Computed values

## monoclinic FeV<sub>2</sub>NbTi<sub>2</sub> (space group C2/m, no. 12), biaxially strained by -1.5% in the (100) plane
DFT (PBEsol) results
minimum optical phonon frequency ω<sub>min</sub> at the Γ point (imaginary modes negative): 127.8 cm^-1

## hexagonal CeLaH<sub>2</sub>Se<sub>2</sub> (space group P-6m2, no. 187)
r2SCAN meta-GGA results
max. atomic-sphere spin moment m<sub>s</sub>: 0.93 μB

## orthorhombic Au<sub>3</sub>Y (space group Pmmn, no. 59)
r2SCAN meta-GGA results
Y 4d partial density of states at the Fermi level per eV per Y atom: 0.56
Au 5d partial density of states at the Fermi level per eV per Au atom: 0.052

## orthorhombic PbSrSiO<sub>4</sub> (space group P2<sub>1</sub>2<sub>1</sub>2<sub>1</sub>, no. 19)
HSE06 hybrid DFT results
calculated minimum direct band gap: 5.04 eV
calculated E<sub>g</sub> (with SOC): 4.58 eV
calculated smallest direct gap including spin–orbit coupling (SOC): 4.58 eV

## BaPdPtGe2 (space group I-4m2)
r2SCAN meta-GGA results
Fermi-level density of states g(E<sub>F</sub>) in the presence of SOC: 0.53 per eV per atom

## Sr2Au6ZnSi (space group R-3m)
r2SCAN meta-GGA results
absorption cross section per unit volume of a small sphere in water from 400 to 700 nm: 25 μm²/μm³
absorption cross section per unit volume of a small sphere in water from 700 to 1350 nm: 5.8 μm²/μm³

## tetragonal ReWNb<sub>4</sub>B<sub>4</sub> (space group P4/m, no. 83)
r2SCAN meta-GGA results
incompressibility: 293 GPa

## tetragonal Sn<sub>3</sub>Pd<sub>2</sub>Co<sub>2</sub>Zr<sub>3</sub> (space group I-4m2, no. 119), double counting: fixed, bands: r2scan, kelvin: 600
r2SCAN+DMFT at 600 K with a fixed double counting results
magnetic-ion share of the DMFT DOS at the gap edge where that share is smaller (0 if gapless or if a wide band sets the gap): 0.00 %

## cubic perovskite strontium titanate, In<sub>Sr</sub> defect, sublattice concentration 1/8
r2SCAN meta-GGA results
calculated maximum gap around the Fermi energy: 0.886 eV
calculated gap between the highest occupied and lowest unoccupied levels: 0.341 eV
expt.: undoped SrTiO3 (perovskite, Pm-3m): band gap = 3.3 eV

## tetragonal ZnFe<sub>2</sub> (space group I4/mmm, no. 139)
r2SCAN meta-GGA results
magnetization M: 1.7 μB/atom

## tetragonal Fe<sub>3</sub>MnSi<sub>8</sub> (space group P4/mmm, no. 123)
r2SCAN meta-GGA results
EFG V<sub>zz</sub> (Mn): 0.58 ×10²¹ V/m²
electric field gradient asymmetry η at the manganese nucleus: 0.00
magnitude of e²qQ/h at the Mn site: 4.64 MHz
maximum manganese nuclear quadrupole resonance (NQR) frequency: 1.39 MHz

## orthorhombic La<sub>4</sub>As<sub>2</sub>S<sub>9</sub> (space group Pbcn, no. 60)
r2SCAN+rVV10 results
EFG V<sub>zz</sub> (As): -17.1 ×10²¹ V/m²
electric field gradient asymmetry η at the arsenic nucleus: 0.02
magnitude of e²qQ/h at the As site: 129 MHz
maximum arsenic nuclear quadrupole resonance (NQR) frequency: 64.3 MHz

## orthorhombic Co<sub>3</sub>V<sub>2</sub>B<sub>2</sub> (space group Cmmm, no. 65)
r2SCAN meta-GGA results
magnetization M: 0.7 μB/atom

## rhombohedral cadmium hafnate (CdHfO<sub>3</sub>) (space group R-3, no. 148)
PET-OMAD-S (machine-learned potential) results
minimum optical phonon frequency ω<sub>min</sub> at the Γ point (imaginary modes negative): 98.41 cm^-1

## rhombohedral Ag<sub>3</sub>Cu<sub>8</sub>Y (space group R3m, no. 160)
r2SCAN meta-GGA results
lightness (L*): 81
CIE a*: 3
color parameter b*: 2
CIELAB chroma C*: 3

## film of a-Al<sub>0.6</sub>P<sub>0.4</sub>O<sub>1.16</sub>N<sub>0.5</sub> on GaN
r2SCAN meta-GGA results
remark: a learned potential made the glass
ρ (insulator): 2.573 g/cc
relative permittivity of the insulating film at optical frequencies: 2.698

## tetragonal GaCuNb (space group I4/mmm, no. 139)
r2SCAN meta-GGA results
EFG V<sub>zz</sub> (Nb): -0.40 ×10²¹ V/m²
electric field gradient asymmetry η at the niobium nucleus: 0.00
magnitude of e²qQ/h at the Nb site: 3.13 MHz
maximum niobium nuclear quadrupole resonance (NQR) frequency: 0.521 MHz
EFG V<sub>zz</sub> (Cu): 2.00 ×10²¹ V/m²
electric field gradient asymmetry η at the copper nucleus: 0.24

## triclinic C<sub>32</sub>H<sub>26</sub>N<sub>2</sub>O<sub>2</sub>S<sub>4</sub> (space group P-1, no. 2)
r2SCAN+rVV10 shifted to the HSE06 gap results
refractive index in the long-wavelength limit: 2.12
ion-clamped dielectric constant: 4.49
refractive index n (λ = 589 nm): 2.86
optical anisotropy Δn in the long-wavelength limit: 0.852
birefringence at a wavelength of 589 nm: 2.605
direct absorption edge (α = 1 μm⁻¹): 1.33 eV

## triclinic C<sub>13</sub>H<sub>11</sub>CuN<sub>3</sub>O<sub>5</sub>S (space group P1, no. 1)
r2SCAN+rVV10 results
energy above the convex hull: 383 meV per atom
cohesive energy per atom: 4.91 eV/atom
mass density: 1.81 g/cc

## orthorhombic ordered Sr<sub>0.5</sub>Ca<sub>1.5</sub>RhAgN (space group Fmmm, no. 69)
r2SCAN meta-GGA results
average volume per atom: 20 Å³/atom

## rhombohedral Ga<sub>6</sub>InN<sub>4</sub>As<sub>3</sub> (space group R3m, no. 160)
PET-OMat-S (machine-learned potential) results
C44: 39.01 GPa
Hill-averaged Poisson ratio: 0.296
empirical Vickers hardness estimate: 6.257 GPa
longitudinal sound velocity v<sub>l</sub> (polycrystalline): 5.035 km s⁻¹
S-wave velocity of the polycrystalline material: 2.710 km s⁻¹
Θ<sub>D</sub> (elastic): 349.6 K

## orthorhombic ordered Rb<sub>0.5</sub>K<sub>0.5</sub>AuSe<sub>0.25</sub>S<sub>0.75</sub> (space group Imm2, no. 44)
r2SCAN meta-GGA results
average volume per atom: 30 Å³/atom

## tetragonal Ga<sub>3</sub>Rh<sub>2</sub>Co (space group P4/mmm, no. 123)
r2SCAN meta-GGA results
magnetization M: 0.0 μB/atom

## monoclinic Ga<sub>3</sub>Ir<sub>2</sub>Mg<sub>2</sub> (space group C2/m, no. 12)
r2SCAN meta-GGA results
shear modulus: 47.1 GPa
Young modulus: 123 GPa
Poisson's ratio σ: 0.30
mass density: 9.03 g/cc
hydrostatic bulk modulus: 98.2 GPa
universal anisotropy: 1.4